formula; space group; theory; result
CuAc2CsSeS3; Cmcm; r2SCAN; cell volume V (Z = 4) 967.4 Å³
Pd2ZrMg; P4/mmm; HSE06; cell volume V (Z = 1) 71.10 Å³
L12 PtFe3; Pm-3m; PBE; "cell volume V 51.99 Å³; number of formula units Z 1; volume per atom 13.00 Å³"
NiLa; Cmcm; r2SCAN; cell volume V (8 atoms) 181.9 Å³
B19 AuTi; Pmma; r2SCAN; "cell volume V (4 atoms) 67.42 Å³; volume per atom 16.85 Å³"
Nb5Pb; Cmmm; r²SCAN+SOC; cell volume V (12 atoms) 225.9 Å³
cubic perovskite CoSrO3; -; PET-OMat-S (machine-learned potential); cell volume V (5 atoms) 57.60 Å³
B2 TiPd; -; EAM (force field); cell volume V (Z = 1) 33.53 Å³